First-principles data

Within DFT (PBE), Li3CoH6 (space group R-3) is found to have a density of 1.86 g/cm³, an energy above competing phases of -72 meV/atom and a cohesive energy of 2.67 eV/atom.